{"compound": "B3 titanium carbide", "system": "(110) facet, 5.0 Å thick film", "method": "PBEsol", "average nearest-neighbor distance [Å]": 1.974, "slab thickness between the outermost nuclei [Å]": 3.192, "minimum atomic pair distance r_min [Å]": 1.966}
{"compound": "triclinic Mg8O9H2", "space_group": "P-1", "method": "r2SCAN+rVV10", "cell volume per atom [Å^3/atom]": 9}
{"compound": "hexagonal PtLuAs", "space_group": "P6_3/mmc", "method": "r²SCAN", "cell volume per atom [Å^3/atom]": 19}
{"compound": "B2 TiRu", "method": "PBEsol", "electron-phonon coupling parameter": 0.140, "electron mean free path at room temperature [nm]": 34.08}
{"compound": "tetragonal OsW2Nb", "space_group": "P4_2/mmc", "method": "r²SCAN", "cell volume per atom [Å^3/atom]": 16}
{"compound": "hexagonal RuAl", "space_group": "P6_3/mmc", "system": "lattice fixed to that of AlCu", "method": "vdW-DF-cx", "average DOS within approximately ±0.2 eV of the Fermi level [states/eV per atom]": 0.796, "mean magnitude of the group velocity on the Fermi surface [10⁵ m/s]": 4.313}
{"compound": "orthorhombic Ag2SrGeSe4", "space_group": "I222", "method": "r2SCAN+rVV10", "electron density-of-states effective mass [m0]": 0.48, "effective electron mass mn* in the direction of lowest mass [m0]": 0.36, "effective electron mass mn* in the direction of largest mass [m0]": 0.45, "energy separation to the next conduction band at the CBM [eV]": 2.00, "density of states effective mass of holes mdh [m0]": 0.37, "lowest hole effective mass in any crystal direction [m0]": 0.27}
{"compound": "orthorhombic La2SeS2", "space_group": "Pnma", "system": "start: r²SCAN", "method": "G0W0 from r2SCAN", "lowest direct r2SCAN+G0W0 bandgap [eV]": 1.71}
{"compound": "hexagonal PtHf3", "space_group": "P6_3/mmc", "method": "PBE", "cell volume per atom [Å^3/atom]": 20}
{"compound": "tetragonal BiLa2", "space_group": "I4/mmm", "method": "PET-OMAD-S (machine-learned potential)", "lowest optical phonon frequency at Γ (imaginary shown as negative) [cm^-1]": 33.87}
{"compound": "trigonal ordered In0.5Sc0.5N", "space_group": "P3m1", "method": "PET-OMat-S (machine-learned potential)", "remark": "without LO-TO splitting", "highest phonon wavenumber at q = 0 (without LO–TO splitting) [cm^-1]": 557}
{"compound": "BeO", "space_group": "Fm-3m", "method": "PBEsol", "ρ [g/cc]": 3.523, "average nearest-neighbor distance [Å]": 1.806, "lattice parameter a [Å]": 3.613, "smallest separation between any beryllium atom and another atom [Å]": 1.806, "observed": "BeO (P63mc): density = 3.025 g/cm³ (given as relative density)"}
{"compound": "cementite-type Cr3C", "method": "r²SCAN", "bulk modulus K [GPa]": 194}
{"compound": "pyrite-type osmium disulfide", "method": "PET-OMAD-S (machine-learned potential)", "bulk modulus K [GPa]": 197}
{"compound": "aluminum nitride", "system": "under an applied pressure of 5 GPa", "method": "PET-OMAD-S+D3(BJ) (machine-learned potential)", "mean phonon thermal conductivity κph at a temperature of 300 K [W/(m·K)]": 378.2, "lattice thermal conductivity perpendicular to the c axis at room temperature [W/(m·K)]": 389.8, "lattice thermal conductivity κL along c at room temperature [W/(m·K)]": 355.0, "isotopically pure lattice thermal conductivity κ_pure at room temperature, averaged over x, y and z [W/(m·K)]": 378.8, "observed": "AlN (P63mc) at ambient pressure: thermal conductivity = 170 W/(m K) (packaging material); AlN (wurtzite, P63mc) at ambient pressure: thermal conductivity = 2.5 W/(cm K) (single crystal, 300 K)"}
{"compound": "tetragonal Bi4PdSrNa2", "space_group": "P4/nmm", "method": "r2SCAN+rVV10, from the Fermi surface", "average unscreened plasma frequency [eV]": 6.04}
{"compound": "triclinic PdLi2Cl6", "space_group": "P-1", "system": "(001) facet", "method": "r2SCAN+rVV10", "surface semi-local DFT ionization potential (IP) [eV]": 8.14, "surface χ (semilocal DFT) [eV]": 6.51}
{"compound": "tetragonal MnCaBaH7", "space_group": "P-42_1m", "method": "PBEsol", "total magnetic moment per atom [μ_B/atom]": 0.0}
{"compound": "In3NAsSb", "space_group": "P3m1", "system": "+0.8% biaxial strain in the (0001) plane", "method": "PET-MAD-S 1.6 (machine-learned potential)", "E_strain [meV atom⁻¹]": 0.941, "mean in-plane stress (negative in compression) [GPa]": 0.753}
{"compound": "orthorhombic SnAu2HgSe4", "space_group": "I222", "method": "r2SCAN+rVV10", "E_hull (compound itself excluded from the hull) [meV atom⁻¹]": 46}
{"compound": "Zr3Te", "space_group": "Pm-3m", "method": "r²SCAN", "total magnetic moment per atom [μ_B/atom]": 0.0}
{"compound": "antiperovskite K3OI", "system": "under an applied pressure of 6 GPa", "method": "PBEsol+D3(BJ)", "hole eff. mass (directional harmonic avg.) [m0]": 1.035}
{"compound": "rhombohedral AlCuSSe", "space_group": "R3m", "method": "revPBE+D3(BJ)", "theoretical direct band gap [eV]": 0.367}
{"compound": "monoclinic In3Se2S", "space_group": "Cm", "system": "nanosheet, 1 layer thick", "method": "LDA", "theoretical direct band gap [eV]": 1.664}